Computed values

Compound & Space group & Case & Functional & Remark & Result \\
\hline
Pb2ZnPuO8 & C2/m & - & r2SCAN meta-GGA & - & energy separation to the next valence band of the same spin 0.37 eV \\
Li$_3$O(NO$_3$) & P6$_3$/mmc, no. 194 & - & HSE06 hybrid DFT & - & calculated bandgap energy 2.01 eV \\
BaMgAu2Sn & I-4m2 & - & r2SCAN meta-GGA & - & Drude plasma energy ħΩ_p 4.07 eV; Fermi velocity v$_F$ (rms) 6.36 ×10⁵ m/s; ρλ 20.0 ×10⁻¹⁶ Ω m²; minimum unscreened plasma frequency 3.76 eV; largest principal plasma frequency 4.22 eV; resistivity–mean free path product along the best axis 17.9 ×10⁻¹⁶ Ω m² \\
CuInSe$_2$ (110) (I$\bar{4}$2d)/CuAlTe$_2$ (110) (I$\bar{4}$2d) heterojunction & - & - & r2SCAN+rVV10 with HSE06 band edges & this method missed its lab check & ΔE$_c$ (CuInSe$_2$ relative to CuAlTe$_2$) -1.56 eV \\
PaNF & R$\bar{3}$m, no. 166 & - & r2SCAN meta-GGA & - & distance to the convex hull 4 meV per atom; cohesive energy (E$_{coh}$) 6.86 eV per atom; density ρ 10.06 g/cc; formation energy per atom including spin-orbit coupling -2.857 eV per atom \\
CeH2P2O6 & P-3m1 & sheet, layer number N = 1 & r2SCAN+D4 & - & cleavage energy E$_{cl}$ 0.24 J m⁻² \\
ordered Ta$_{1.5}$Nb$_{0.5}$InC & P3m1, no. 156 & - & r2SCAN meta-GGA & - & K$_0$ 183 GPa \\
Ti$_6$AlSb(100) surface & Pm$\bar{3}$, no. 200 & - & DFT (PBEsol) & - & surface energy 1.85 J m⁻² \\
EuPdPb$_2$ & Cmcm, no. 63 & - & r2SCAN meta-GGA & - & largest spin magnetic moment in an atom-centered sphere 6.88 μB \\
C$_4$H$_{14}$Ga$_2$N$_2$Se$_5$ & C2/c, no. 15 & - & r2SCAN+rVV10 shifted to the HSE06 gap & - & calculated absorption onset energy minus bandgap 0.31 eV; optical absorption edge at 10 μm⁻¹ (direct transitions only) 4.26 eV; coefficient of direct absorption for 589 nm light 0.00 per μm; η$_{max}$ of an ideal 0.5 μm thick solar cell (direct transitions only) 4.7 % \\
Cd3SnPb2As3Sb3 & Cm & - & r2SCAN+SOC & doubtful: it includes the strain energy of another functional's geometry & heat of formation -0.06 eV per atom \\
WO(P$_2$O$_7$) & C2/m, no. 12 & - & HSE06 hybrid DFT & - & ε$_∞$ 3.20; n 1.79; double refraction 0.152; below-gap reflectance 0.080; α$_{el}$ 13.5 Å³ per formula unit \\
SrZn(CO$_3$)$_2$ & R$\bar{3}$, no. 148 & - & r2SCAN shifted to the HSE06 gap & - & long-wavelength refractive index 1.67; ε$_∞$ 2.79; refractive index n (λ = 589 nm) 1.69; long-wavelength birefringence 0.172; Δn at 589 nm 0.181; V$_d$ 63 \\
Fm-3m Al(100) on Pm-3m TmMg(100) & - & - & r2SCAN+rVV10 & - & work of separation W$_{sep}$ 2.43 J m⁻²; shortest interatomic distance across the interface 2.89 angstrom; contact potential difference 1.14 eV \\
TaFeIr$_2$Al$_2$ & P$\bar{3}$m1, no. 164 & - & r2SCAN meta-GGA & - & current spin polarization P (majority minus minority) 0.00 %; smallest principal plasma frequency 2.85 eV; maximum plasma frequency over all directions 3.02 eV; ρ$_{0λ}$ 20.5 10⁻¹⁶ Ω m²; best-axis ρλ product 19.8 10⁻¹⁶ Ω m²; ρ × λ (worst-case axis) 22.2 10⁻¹⁶ Ω m² \\
Ba$_2$CaH$_6$ & P$\bar{3}$m1, no. 164 & - & r2SCAN meta-GGA & - & distance to the convex hull 46 meV per atom; cohesive energy (E$_{coh}$) 2.84 eV per atom; density ρ 3.66 g/cc \\